{"formula": "orthorhombic Sr3GaP3", "sg": "Pnma", "xc": "r2SCAN+rVV10", "gallium 4s occupation number per atom": 1.1, "barycentre of the filled part of the Ga 4s band referenced to the valence band edge E_v [eV]": -7.08, "gallium 4p occupation number per atom": 2.0, "phosphorus 3p occupation number per atom": 4.5, "barycentre of the filled part of the P 3p band referenced to the valence band edge E_v [eV]": -1.61}